We ran HSEsol on Pd₂Ni₃In₂ (space group C2/m, #12) and found that its calculated E_gap is 0.0 eV.
We ran DFT-r2SCAN on RuIrO₄ (space group I4₁md, #109) and found that its 4d-projected local density of states at the Fermi level per eV per ruthenium atom is 0.35, its 5d-projected local density of states at the Fermi level per eV per iridium atom is 0.43 and its 2p-projected local density of states at the Fermi level per eV per oxygen atom is 0.14.
We ran DFT-PBEsol on Cu2ZnCdGa2S6 (space group P1) (+2.4% biaxial strain in the (001) plane, other dimensions held) and found that its strain-induced change in total energy is 12.52 meV per atom and its ⟨σ_∥⟩ (tension positive) is 4.080 GPa.
When Na₃La₂NpTe₆ (space group C2/m, #12) is calculated with r2SCAN+rVV10, the splitting between the top valence band and the next same-spin band is 0.02 eV.